DFT results

Compound & Space group & System & Theory & Remark & Heat of formation [eV atom⁻¹] \\
\hline
Ti2HfMg2CN4 & Immm, orthorhombic & - & r2SCAN & - & -1.41 \\
NiFeSe & P-3m1, trigonal & - & HSE06+D3(BJ) & doubtful: it includes the strain energy of another functional's geometry & -0.29 \\
Li3BO & R-3m, rhombohedral & - & r2SCAN & - & -1.25 \\
RhFe4V & F-43m, cubic & - & r2SCAN & - & -0.04 \\
LaScNi2Sn2 & P-3m1 & - & r2SCAN & - & -0.70 \\
CdSnS2 & P-3m1, trigonal & - & PET-MAD-S 1.6 (machine-learned potential) & - & -0.52 \\
Cd2YSbO6 & R3, rhombohedral & - & SevenNet-0 (machine-learned potential) & - & -1.90 \\
C8H14O10S2 & P21, monoclinic & - & r²SCAN+rVV10 & - & -0.62 \\
LaY3C8 & Immm & - & vdW-DF2 & doubtful: it includes the strain energy of another functional's geometry & -0.53 \\
SrGeAs2 & C2/c, monoclinic & - & r²SCAN+rVV10 & - & -0.69 \\
ordered Rb0.5Li0.5BaI3 & R3, rhombohedral & - & r²SCAN+rVV10 & - & -1.78 \\
Al4NiCo3 & Im-3m, cubic & - & MS-B86bl & doubtful & -0.65 \\
In2HgCu2Se5 & Cm, monoclinic & - & r2SCAN & - & -0.49 \\
AuAlSrS3 & Cmcm, orthorhombic & - & LDA & doubtful: it includes the strain energy of another functional's geometry & -1.13 \\
Cr1.5V0.5WO6 & P42/mnm, tetragonal & random solid solution & r²SCAN+U & - & -2.34 \\
ordered Si0.5Ge0.125Sn0.375 & P3m1, trigonal & - & LDA & doubtful: it includes the strain energy of another functional's geometry & 0.14 \\
GaAlCu3Y2 & Cm, monoclinic & - & GAM & - & -0.25 \\
GaOCl & Pmmn & - & r²SCAN+rVV10 & - & -1.80 \\
Ti6FeSi2 & P-62m & - & r2SCAN & - & -0.48 \\
ordered Mg0.25Cd0.25Zn0.5S0.75Se0.25 & Cm, monoclinic & - & optB88-vdW & - & -1.09 \\
TaPtSe3Te & Cm & - & rev-vdW-DF2 & - & -0.45 \\
Sn4AgIr3Sr2 & P-4m2, tetragonal & - & r2SCAN & - & -0.46 \\
Si2O3F2 & P321, trigonal & - & r2SCAN & - & -3.16 \\
NbRbO2 & Pma2, orthorhombic & - & r²SCAN+rVV10 & - & -2.31 \\